Formula & Symmetry & Case & Theory & Computed VBM–CBM gap [eV] \\
\hline
C$_{10}$H$_{8}$Cl$_{2}$CuI$_{2}$N$_{2}$ & P-1 & under uniaxial strain of +1.5% in the [100] direction & HSE06+D3(BJ) & 3.01 \\